Simulation summary

crystal	space group	system	method	electron effective mass [m₀]	expt.
trigonal CsKNaSb	No. 164	-	r²SCAN+rVV10	0.19	-
triclinic CuCo<sub>2</sub>(AsO<sub>4</sub>)<sub>2</sub>	No. 2	-	r²SCAN+U	6.70	-
beta-silicon nitride	-	under uniaxial strain of -0.8% in the [0001] direction	GFN1-xTB (tight binding)	1.23	Si3N4 (amorphous): electron mass 0.5 m_e (film, approximate value)
trigonal SrHfP<sub>2</sub>O<sub>8</sub>	No. 164	-	hybrid DFT (HSE06)	0.68	-
monoclinic manganese selenite	No. 14	-	r²SCAN+U	3.80	-
trigonal CsAcMo<sub>2</sub>O<sub>8</sub>	No. 164	-	DFT (r2SCAN)	2.10	-
orthorhombic SmY<sub>3</sub>V<sub>4</sub>O<sub>16</sub>	No. 21	-	DFT (r2SCAN)	1.20	-
rhombohedral RbIrS<sub>2</sub>	No. 166	-	DFT (PBEsol)	0.35	-